Calculated properties

Within DFT-HSE06, SrSF [Cmce] is found to have an electronic permittivity of 3.50, a refractive index of 1.87, a birefringence of 0.267, a reflectance below the gap of 0.092 and an electronic polarisability of 6.54 Å³ per formula unit.
MgGa₂Te₄ [I4̄] was studied in HSE06 + SOC, where its undoped Seebeck coefficient (a, 900 K) equals -190 μV/K and its undoped Seebeck coefficient (c, 900 K) equals -110 μV/K.
Tl₂TeI₂Cl₄ [I4/m] was studied in r²SCAN+rVV10, where its field gradient Vzz (Tl) equals 2.47 ×10²¹ V/m², its field gradient's asymmetry (Tl) equals 0.00, its field gradient Vzz (Te) equals -20.0 ×10²¹ V/m², its field gradient's asymmetry (Te) equals 0.00, its field gradient Vzz (I) equals 48.0 ×10²¹ V/m² and its field gradient's asymmetry (I) equals 0.00.
Within DFT-r2SCAN, K4RuO5 [C2] is found to have a hole mass (along b) of 16 m_e.
Within DFT-r2SCAN, the BaAg₂VS₄(001) surface [I222] (outermost layer Ag, subsurface 2 S) is found to have a moment within spheres of topmost atoms (V) of 0.82 μB.
Within DFT-r2SCAN, MgTeO4 [P21/c] is found to have a shear modulus of 96.5 GPa, a Young's modulus of 238 GPa, a Poisson ratio of 0.23, a density of 5.36 g/cm³, a hydrostatic bulk modulus of 146 GPa and a universal anisotropy index of 1.2.
Within DFT-r2SCAN, stibioclaudetite (SbAsO3) [P21/c] is found to have an electronic permittivity of 4.22.
Within r²SCAN+rVV10 with HSE06 band edges, BaSrTi₂O₆(110) [perovskite (100)] deposited on ThOS(001) is found to have a valence offset (film less substrate) of 0.192 eV and a conduction offset (film less substrate) of 1.65 eV.
Within r²SCAN+rVV10, Tl₃NpSb₂Te₆ [C2/m] is found to have a band centre from the valence band top (filled shells, Te 5p) of -2.39 eV.
NaAmW₂O₈ [I4̄] was studied in DFT-HSE06, where its calculated band gap equals 3.52 eV.
Within r²SCAN+rVV10, KNa2PSe4 [P-421c] is found to have a hole mass (in the ab plane) of 1.7 m_e and a hole mass (along c) of 1.6 m_e.
popovite (Cu₅O₂(AsO₄)₂) (temperature: 300) was studied in Boltzmann equation in PET-OMat, on a structure that the potential relaxed and DFT didn't, where its mean width of the phonons, as a share of their frequency, at 300 K by the Boltzmann equation in a learned potential equals 4.90 %, its share of the lattice thermal conductivity that is tunnelling between modes at 300 K by the Boltzmann equation in a learned potential equals 18.07 %, its share of the heat-carrying phonons' scattering that is by four-phonon collisions at 300 K by the Boltzmann equation in a learned potential equals 13.5 % and its free path beyond which half of the heat is carried at 300 K by the Boltzmann equation in a learned potential equals 32.3 nm.
Within DFT-r2SCAN, Pt₂ZnAl₂ [P4/mbm] is found to have a resistivity times mean free path along worst axis of 15.7 ×10⁻¹⁶ Ω m².
Within DD-RSH-CAM, O vacancy in Ba4Ta2O9 [P63/m] (remark: further charges may be stable; From another starting structure this defect rearranged the whole cell, so a lower form exists, its energies are upper limits, and its levels may be wrong) is found to have a transition level above valence band (+2/+1) of 4.30 eV, a transition level below conduction band (+2/+1) of 2.83 eV, a transition level above valence band (+1/0) of 4.94 eV, a transition level below conduction band (+1/0) of 2.19 eV, a transition level above valence band (0/-1) of 6.53 eV and a transition level below conduction band (0/-1) of 0.60 eV.
Within DFT-r2SCAN, the (311) surface of AgSbTe2 [Fd-3m] is found to have a surface energy of 0.31 J/m².
Ta₆W₅Ge [Immm] was studied in DFT-r2SCAN, where its states at the Fermi level equals 0.54 per eV per atom.
Within SevenNet-l3i5 (machine-learned potential), Pb4CdS3Se2 [R3m] is found to have a lowest optical phonon at the zone centre (negative if imaginary) of 25.83 cm⁻¹.
Ca3Mg4Cu2 [C2/m] was studied in DFT-r2SCAN, where its mean Bader basin volume (Ca) equals 17.5 Å³, its mean Bader basin volume (Mg) equals 23.8 Å³ and its mean Bader basin volume (Cu) equals 41.9 Å³.
La2Pd4AgGa3 [P-4m2] was studied in DFT-r2SCAN, where its field gradient Vzz (La) equals -4.26 ×10²¹ V/m², its field gradient's asymmetry (La) equals 0.55, its quadrupole coupling size (La) equals 21.2 MHz, its highest NQR line (La) equals 4.41 MHz, its field gradient Vzz (Ag) equals 2.62 ×10²¹ V/m² and its field gradient's asymmetry (Ag) equals 0.00.
Within DFT-r2SCAN, Ba₂Rh₃IrSn₄ [P4̄m2] is found to have a field gradient Vzz (Ba) of -1.42 ×10²¹ V/m², a field gradient's asymmetry (Ba) of 0.71, a quadrupole coupling size (Ba) of 8.12 MHz and a highest NQR line (Ba) of 4.39 MHz.
Hole carriers in CaMoN₃ [C2/m] was studied in HSE06 + SOC, where its Seebeck coefficient at 600 K (doping 1e+18 per cm³) equals 816 μV/K, its Seebeck coefficient at 600 K (doping 1e+19 per cm³) equals 618 μV/K, its Seebeck coefficient at 600 K (doping 1e+20 per cm³) equals 419 μV/K and its Seebeck coefficient at 600 K (doping 1e+21 per cm³) equals 216 μV/K.
Within r²SCAN with HSE06 band edges, the point defect Nb_{Y} in tetragonal YNbO₄ (remark: further charges may be stable) is found to have an emission width at 300 K (hole capture at charge +1) of 0.63 eV.
Mg₈Pd₂Zn [C2/m] was studied in DFT-r2SCAN, where its states at the Fermi level equals 0.31 per eV per atom.
Within DFT-r2SCAN, ScNi₉Ge₂ [P4/mmm] is found to have a nearest neighbours (Ni–Ge) of 2.46 Å, a nearest neighbours (Ni–Ni) of 2.48 Å and a nearest neighbours (Sc–Ni) of 2.54 Å.